HSE06 run on AgLiS [Cmme, No. 67] finished: heat of formation = -0.8 eV per atom
PBEsol run on Cu4MgSn [C2/m] finished: heat of formation = 0.0 eV per atom
r2SCAN run on CoMgLa3 [Pm-3m, No. 221] finished: heat of formation = 0.0 eV per atom
PBEsol run on spinel MgIn2O4 [Fd-3m] finished: heat of formation = -1.9 eV per atom
r2SCAN+rVV10 run on Ba4AsS2Br [P2/m, No. 10] finished: heat of formation = -2.1 eV per atom
r2SCAN run on Bi2Ag2Pb2Se3S3 [Pm, No. 6] finished: heat of formation = -0.4 eV per atom
r2SCAN run on Pt7Ti9N2 [Pm-3m, No. 221] finished: heat of formation = -1.1 eV per atom
rev-vdW-DF2 run on Sc2CrCo3 [P63/mmc] finished: heat of formation = -0.3 eV per atom
r2SCAN run on Pt5RuTi2 [Pbam, No. 55] finished: heat of formation = -0.9 eV per atom
r2SCAN run on PdIrSrGe2 [P4/nmm, No. 129] finished: heat of formation = -0.7 eV per atom
r2SCAN run on BiIn9Mg2 [P4/mmm, No. 123] finished: heat of formation = 0.0 eV per atom
B3LYP run on Bi2PbS4 [Pnma, No. 62] (remark: it relaxed far from the starting structure) finished: heat of formation = -0.4 eV per atom